MgPdBi (F-43m, no. 216) by r2SCAN (remark: metallic, and in good metals electrons carry most of the heat) -> electronic part of the thermal conductivity at 300 K derived from the electrical resistivity via the W–F law 66 W/(m·K), ratio of bulk modulus to shear modulus 2.87, longitudinal speed of sound 3.71 km/s, v_t 1.81 km/s, average sound velocity 2.03 km/s, Debye characteristic temperature 214 K, amorphous limit of the lattice thermal conductivity 0.51 W/(m·K)
YNi6Si4 (P-6m2, no. 187) by r2SCAN (remark: metallic, and in good metals electrons carry most of the heat) -> electronic part of the thermal conductivity at 300 K derived from the electrical resistivity via the W–F law 30 W/(m·K), ratio of bulk modulus to shear modulus 2.31, longitudinal speed of sound 6.62 km/s, v_t 3.47 km/s, average sound velocity 3.88 km/s, Debye characteristic temperature 498 K, amorphous limit of the lattice thermal conductivity 1.4 W/(m·K)
tetragonal WSi2 (I4/mmm), at 300 K by r2SCAN (remark: metallic, and in good metals electrons carry most of the heat; the lattice part leaves out scattering by electrons, so may be too high) -> electronic part of the thermal conductivity at 300 K derived from the electrical resistivity via the W–F law 71 W/(m·K), κ_lat (a axis) 26 W/(m·K), κ_ph ∥ b 26 W/(m·K), κ_L along c 37 W/(m·K); vs lab value: thermal conductivity = 45 W/(m K) (tetragonal)
NiPd (C2/m, no. 12) by r2SCAN (remark: metallic, and in good metals electrons carry most of the heat) -> Wiedemann–Franz estimate of the electron thermal conductivity in PBEsol at 300 K 250 W/(m·K), ratio of bulk modulus to shear modulus 3.01, longitudinal speed of sound 5.07 km/s, v_t 2.44 km/s, average sound velocity 2.74 km/s, Debye characteristic temperature 348 K, amorphous limit of the lattice thermal conductivity 1.0 W/(m·K)
A15 Mo3Al (Pm-3n) by r2SCAN (remark: metallic, and in good metals electrons carry most of the heat) -> electronic part of the thermal conductivity at 300 K derived from the electrical resistivity via the W–F law 34 W/(m·K), ratio of bulk modulus to shear modulus 1.82, longitudinal speed of sound 6.89 km/s, v_t 3.88 km/s, average sound velocity 4.32 km/s, Debye characteristic temperature 520 K, amorphous limit of the lattice thermal conductivity 1.3 W/(m·K)
Co2MnSn (Fm-3m, no. 225) by r2SCAN (remark: metallic, and in good metals electrons carry most of the heat) -> Wiedemann–Franz estimate of the electron thermal conductivity in PBEsol at 300 K 90 W/(m·K), ratio of bulk modulus to shear modulus 1.88, longitudinal speed of sound 5.68 km/s, v_t 3.17 km/s, average sound velocity 3.52 km/s, Debye characteristic temperature 444 K, amorphous limit of the lattice thermal conductivity 1.2 W/(m·K)
PrRu3B2 (P6/mmm) by r2SCAN (remark: metallic, and in good metals electrons carry most of the heat) -> electronic part of the thermal conductivity at 300 K derived from the electrical resistivity via the W–F law 21 W/(m·K), ratio of bulk modulus to shear modulus 2.10, longitudinal speed of sound 6.23 km/s, v_t 3.36 km/s, average sound velocity 3.75 km/s, Debye characteristic temperature 469 K, amorphous limit of the lattice thermal conductivity 1.3 W/(m·K)